DFT results

Ba3RhO5 in P4/mbm
functional: r²SCAN
energy above hull: 74 meV/atom
cohesive energy: 5.09 eV/atom
density: 6.13 g/cm³

KTlF2 in P21/m
functional: r²SCAN
energy above hull: 24 meV/atom
cohesive energy: 3.55 eV/atom
density: 5.78 g/cm³
formation energy with spin-orbit coupling: -2.339 eV/atom